compound & space group & functional & remark & result \\
\hline
ZnCoSe2 & P-4m2 & r2SCAN+rVV10 & not the ground state & magnetic moment per formula unit 2.99 μB \\
Fe2 Mn1 Ni1 O6 & R3 & r2SCAN+U & - & net magnetic moment 1.0 μB/formula unit \\
F12 Mn1 Sb2 & P-1 & r2SCAN+U+rVV10 & - & net moment 0.00 μB/formula unit \\
Co4 Ni1 Rh1 Ru2 & P4/mmm & PBEsol & another spin order may be lower & total magnetic moment per formula unit 3.38 μB \\
LiNbO3-type lead nickelate & - & r2SCAN+U & - & magnetic moment 0.00 μB per formula unit \\
Ag2 Br2 Cl4 Pd1 & Pnnm & r2SCAN & - & total spin moment 0.00 μB per formula unit \\
CsSc3HfS6 & P21/m & r2SCAN & - & magnetic moment per formula unit 0.00 μB \\
Rb2KPuCl6 & P21/c & r2SCAN+rVV10 & - & total spin moment 5.0 μB/formula unit \\
Ge2As3P & Cm & HSE06 & - & magnetic moment 0.00 μB per formula unit \\
BaIBr & Pnma & HSE06 & - & net magnetic moment 0.00 μB per formula unit \\
Cd3 Hg8 Ru1 Te12 & P1 & r2SCANh & - & net magnetic moment 1.50 μB/formula unit \\
N7 Ti5 & P4/mmm & r2SCAN & - & total magnetic moment per formula unit 0.00 μB \\